Computed values

Formula & Space group & Theory & Remark & Result \\
\hline
tungsten ditelluride/hafnium disulfide vdW heterojunction & - & r2SCAN+rVV10 with HSE06 band edges & unreliable, as it has next to no gap; this method failed a lab check: barrier for holes & Ev(bottom layer) - Ev(top layer) -2.017 eV \\
MgCa₄Se₅ & R3̄m & DFT (PBEsol) & - & hole eff. mass (directional harmonic avg.) 0.418 m0; VRH shear modulus G 34.65 GPa; Young's modulus (Voigt–Reuss–Hill average) 85.70 GPa; elastic stiffness coefficient c11 96.96 GPa; elastic stiffness coefficient c12 30.50 GPa \\
Ni₃Co & P6₃/mmc & DFT (r2SCAN) & - & Co 3d electron count per atom (filled states) 7.7; occupied Co 3d band center relative to the Fermi level -3.18 eV; Ni 3d electron count per atom (filled states) 8.8; occupied Ni 3d band center relative to the Fermi level -2.48 eV \\
V₈Nb₃Zr & P3m1 & DFT (r2SCAN) & - & plasma frequency 2.57 eV; rms band velocity at the Fermi level 1.71 ×10⁵ m/s; product of resistivity and mean free path 14.1 ×10⁻¹⁶ Ω m²; lowest plasma frequency ωp 2.52 eV; maximum plasma frequency 2.59 eV; resistivity scaling figure of merit ρλ for the best axis 13.5 ×10⁻¹⁶ Ω m² \\